Crystal, Symmetry, System, Functional, Remark, Result
gold(III) oxide, Fdd2, oxygen self-interstitial, r2SCAN with HSE06 band edges, -, "PL FWHM (300 K, electron capture, initial charge +1) 0.48 eV"
gallium(III) sulfide, Imm2, "substitutional phosphorus impurity at the sulfur site, 4d position, fractional coordinates 0, 0.33, 0.24", r2SCAN with HSE06 band edges, further charges may be stable, "PL FWHM (300 K, electron capture, initial charge 0) 0.33 eV"
scheelite-type SrMoO4, I41/a, Mo on Sr's site, r2SCAN with HSE06 band edges, -, "PL FWHM (300 K, electron capture, initial charge +2) 0.68 eV"
Sr3SnAs4, Pnma, "Ge on As's site, site 8d at 0.13 0.53 0.96", r2SCAN+rVV10 with HSE06 band edges, -, "PL FWHM (300 K, electron capture, initial charge 0) 0.25 eV"